Simulation summary

| Compound | Symmetry | Functional | Result |
|---|---|---|---|
| ZrWO₄ | #7 | PBEsol | volume of the conventional unit cell (Z = 2) 130.7 Å³ |
| rock-salt HfC | - | PBEsol | volume of the conventional unit cell (Z = 4) 97.93 Å³ |
| rhombohedral CdTiO₃ | - | PBE | volume of the conventional unit cell (hexagonal axes, 30 atoms) 368.7 Å³; volume per atom 12.29 Å³ |
| BaPd2PAs | P4/mmm | PBEsol | volume of the conventional unit cell (10 atoms) 207.9 Å³; volume per atom 20.79 Å³ |
| Ba₂Rh₂In | #15 | r2SCAN+rVV10 | volume of the conventional unit cell 527.0 Å³; number of atoms in the cell 20 |
| Ca₂TaMoO₆ | #11 | r2SCAN+U | volume of the conventional unit cell (20 atoms) 245.2 Å³ |
| Sr2NCl | R-3m | r2SCAN | volume of the conventional unit cell (hexagonal axes) 276.4 Å³; number of atoms in the cell 12; volume per atom 23.03 Å³ |
| SrGa2BiAs | Pm | r2SCAN+rVV10 | volume of the conventional unit cell 522.4 Å³; number of atoms in the cell 20 |
| NaMnOF₃ | #4 | PBE+U | volume of the conventional unit cell 147.2 Å³; number of formula units Z 2 |
| Ag₂Nb₃S₆Te | #38 | PBEsol | volume of the conventional unit cell (Z = 2) 452.8 Å³ |
| sodalite-type Ca₄Al₆O₁₃ | - | r2SCAN | volume of the conventional unit cell (46 atoms) 680.3 Å³ |
| RuIn₃ | #62 | PET-MAD-S 1.6 (machine-learned potential) | volume of the conventional unit cell 329.7 Å³; number of atoms in the cell 16 |
| BiPtF₇ | #14 | r2SCAN | volume of the conventional unit cell 533.2 Å³; number of formula units Z 4; volume per atom 14.81 Å³ |
| Rb₂PbSnIBr₅ | #47 | PBEsol | volume of the conventional unit cell 406.3 Å³; number of formula units Z 1 |
| YMnGe | #129 | PBEsol | volume of the conventional unit cell (6 atoms) 109.8 Å³ |
| Ta3N5 | Cmcm | r2SCAN | volume of the conventional unit cell (Z = 4) 409.0 Å³ |
| BeCdSn₂Sb₄ | #82 | HSE06 | volume of the conventional unit cell (Z = 2) 499.1 Å³; volume per atom 31.19 Å³ |
| GaAlNSb | Pmm2 | PBE | volume of the conventional unit cell 75.77 Å³; number of formula units Z 1; volume per atom 18.94 Å³ |
| CaHg₄F₁₀ | #166 | r2SCAN+rVV10 | volume of the conventional unit cell (hexagonal axes, 45 atoms) 625.1 Å³ |
| PbSnTe₂ | #166 | rev-vdW-DF2 | volume of the conventional unit cell (hexagonal axes, 12 atoms) 402.2 Å³ |
| Y₃SiSe₂ | #71 | r2SCAN | volume of the conventional unit cell 293.8 Å³; number of atoms in the cell 12; volume per atom 24.48 Å³ |
| W₃FeS₄ | #2 | r2SCAN | volume of the conventional unit cell 272.7 Å³; number of formula units Z 2; volume per atom 17.04 Å³ |
| NaLi₃H₄Se₄ | #3 | HSE06 | volume of the conventional unit cell 239.8 Å³; number of formula units Z 1 |
| ZrZn16 | Cmcm | r2SCAN | volume of the conventional unit cell (Z = 4) 1015 Å³ |